DFT results

Compound & Symmetry & Theory & Remark & Result \\
\hline
Al$_{2}$PBr & Pmn2$_{1}$, #31 & DFT-PBEsol & - & volume of the conventional unit cell (8 atoms) 213.8 Å³; volume per atom 26.73 Å³ \\
Ba2TaO4 & I4/mmm & DFT-r2SCAN & - & volume of the conventional unit cell 224.3 Å³; number of formula units Z 2 \\
TaSnSSe3 & P3m1 & rev-vdW-DF2 & - & volume of the conventional unit cell (Z = 1) 140.3 Å³; volume per atom 23.38 Å³ \\
AlPd$_{3}$ & R-3m, #166 & PET-OMAD-S (machine-learned potential) & - & volume of the conventional unit cell (hexagonal axes, Z = 3) 170.8 Å³; volume per atom 14.24 Å³ \\
HgKNaTe$_{2}$ & P-4m2, #115 & AM05 & doubtful: it relaxed to a cell whose proportions differ from the given one's by over 8% & volume of the conventional unit cell (5 atoms) 179.7 Å³ \\
CuCa$_{6}$Ba & Cmcm, #63 & DFT-PBE & - & volume of the conventional unit cell 1286 Å³; number of formula units Z 4 \\
Cu2ZnBr4 & P-42m & DFT-r2SCAN & - & volume of the conventional unit cell 176.5 Å³; number of formula units Z 1; volume per atom 25.21 Å³ \\
AlIn$_{6}$P$_{4}$As$_{3}$ & R3m, #160 & DFT-PBEsol & - & volume of the conventional unit cell (hexagonal axes, 42 atoms) 1084 Å³ \\
WLi$_{3}$O$_{4}$ & P2/c, #13 & DFT-r2SCAN & - & volume of the conventional unit cell (16 atoms) 141.9 Å³; volume per atom 8.870 Å³ \\
Sn$_{7}$Mn$_{2}$Sc$_{3}$ & Cmmm, #65 & DFT-PBE & - & volume of the conventional unit cell (Z = 2) 560.4 Å³; volume per atom 23.35 Å³ \\
δ-SnAu & P6$_{3}$/mmc, #194 & DFT (LDA) & - & volume of the conventional unit cell 87.88 Å³; number of atoms in the cell 4 \\
ordered Cd$_{0.5}$Zn$_{0.5}$Te & R3m, #160 & AM05 & - & volume of the conventional unit cell (hexagonal axes, 12 atoms) 376.0 Å³; volume per atom 31.34 Å³ \\
Sr$_{5}$Ge$_{2}$N$_{6}$ & C2/c, #15 & DFT-r2SCAN & - & volume of the conventional unit cell 910.0 Å³; number of atoms in the cell 52; volume per atom 17.50 Å³ \\
RuNi & Pm-3m, #221 & DFT-PBEsol & - & volume of the conventional unit cell 23.85 Å³; number of atoms in the cell 2; volume per atom 11.92 Å³ \\
V$_{2}$HfBaO$_{8}$ & P-3m1, #164 & optPBE-vdW & - & volume of the conventional unit cell (12 atoms) 203.1 Å³ \\
NaBe4P3 & R-3m & DFT-HSE06 & - & volume of the conventional unit cell (hexagonal axes, Z = 3) 343.9 Å³; volume per atom 14.33 Å³ \\
ordered In$_{0.5}$Ga$_{0.25}$Al$_{0.25}$N & Cm & DFT-r2SCAN & - & volume of the conventional unit cell 208.6 Å³; number of atoms in the cell 16 \\
monoclinic ZrO$_{2}$ & - & DFT (LDA) & - & volume of the conventional unit cell (12 atoms) 136.2 Å³ \\
Co$_{7}$PtGe$_{7}$Si & Cm, #8 & MACE-MPA-0 (machine-learned potential) & - & volume of the conventional unit cell 433.0 Å³; number of formula units Z 2 \\
W$_{2}$CsC$_{6}$ & Fd-3m, #227 & DFT-PBE & - & volume of the conventional unit cell (Z = 8) 1523 Å³; volume per atom 21.15 Å³ \\
AcTaO4 & I41/a & r2SCAN+rVV10 & - & volume of the conventional unit cell (24 atoms) 362.4 Å³ \\
NaPF$_{6}$ & Fm-3m, #225 & PET-OMAD-S (machine-learned potential) & - & volume of the conventional unit cell 487.2 Å³; number of formula units Z 4; volume per atom 15.22 Å³ \\
Al$_{3}$Tl$_{2}$P$_{3}$S$_{3}$ & Pmm2, #25 & DFT-r2SCAN & - & volume of the conventional unit cell (11 atoms) 262.3 Å³ \\
Zr2AlC MAX phase & P63/mmc & DFT-PBEsol & - & volume of the conventional unit cell (8 atoms) 136.6 Å³ \\